Simulation summary

formula	space group	case	functional	remark	result
Cd3SiO5	P4/nmm	O vacancy, site 2c at 0.25 0.25 0.89, in the growth that favours it most	r²SCAN with HSE06 band edges	further charges may be stable	energy of defect formation with the Fermi level at the gap centre -1.05 eV
cubic AgRhCa₂	Fm-3m, cubic	-	r²SCAN	-	bulk modulus K 59 GPa
orthorhombic RhYSb	Pnma, orthorhombic	-	r²SCAN	-	theoretical electronic band gap Eg with SOC included 0.00 eV
TbBe13	Fm-3c	-	r²SCAN	-	interband imaginary permittivity ε″ at 0.5 eV 56; interband imaginary permittivity ε″ at 0.75 eV 20; interband imaginary permittivity ε″ at 1 eV 15; interband imaginary permittivity ε″ at 1.25 eV 14; interband imaginary permittivity ε″ at 1.5 eV 13; interband imaginary permittivity ε″ at 2 eV 16
monoclinic InAcSe₃	C2/m, monoclinic	-	r²SCAN+rVV10	-	mean atoms-in-molecules (AIM) basin volume for In 20.3 Å^3; mean atoms-in-molecules (AIM) basin volume for Ac 25.9 Å^3; mean atoms-in-molecules (AIM) basin volume for Se 34.1 Å^3
Er2Mg2Ru	I4/mmm	-	r²SCAN	-	Drude plasma energy 4.7 eV; RMS Fermi speed 0.66 ×10⁶ m/s; Allen–Dynes logarithmically averaged phonon energy 15 meV; root-mean-square phonon energy ħω_2 weighted by electron–phonon coupling 19 meV; λ⟨ω²⟩ 80 meV²; phonon energy ħω where cumulative λ(ω) reaches λ/2 17 meV
monoclinic Pt₈IrV₂	C2/m, monoclinic	-	r²SCAN	-	density of states at the Fermi level with spin-orbit coupling 0.91 per eV per atom; E_coh (SOC) 5.49 eV/atom
orthorhombic AlKS₃	Cmc2₁, orthorhombic	-	HSE	-	theoretical VBM–CBM gap 1.1 eV
SrYNi2As2	P-3m1	-	r²SCAN	-	mean ε2 over 800–2500 nm (interband only, no Drude term) 20
rhombohedral Al₂CaP₂	R-3m, rhombohedral	-	N12	-	volume 20 A^3/atom
rhombohedral NaPSe₂	R3m, rhombohedral	-	HSE	doubtful: it includes the strain energy of another functional's geometry	formation energy per atom -0.3 eV/atom
trigonal AgLiSiF₆	P-31c, trigonal	-	r²SCAN	-	hull distance 8 meV per atom; cohesion energy 4.51 eV/atom; volumetric mass density 3.85 g/cc
tetragonal Zn₃Co₄V	P4/mmm, tetragonal	-	r²SCAN	-	highest magnetic moment on any atom 1.28 μB; magnetisation μ0M 0.00 T; Fermi-level spin polarization magnitude 0.00 %
MoNi14Al	P4/mmm	-	r²SCAN	-	normalized volume derivative of the magnetic moment, (V/M)(dM/dV) 1.06; bulk modulus (K) 222 GPa
Pd₂Ge/N-terminated diamond (100) Schottky contact	-	-	r²SCAN with HSE06 band edges	this method failed its lab check	n-type SBH 3.27 eV; p-type SBH 2.02 eV
A-type Y2O3	P-3m1	+1.5% uniaxial strain along [1-100]	r²SCAN	-	ΔE vs. the undeformed cell 0.801 meV per atom; σ (uniaxial, tension positive) 1.131 GPa